In3PdNi2Mg3 in P-62m, hexagonal | r2SCAN meta-GGA | hyperbolic window width: 0.00 eV | average imaginary part of the interband relative permittivity (800–2500 nm): 45
Zn2Rh2W in Cmmm, orthorhombic | r2SCAN meta-GGA | hyperbolic window width: 0.00 eV | average imaginary part of the interband relative permittivity (800–2500 nm): 34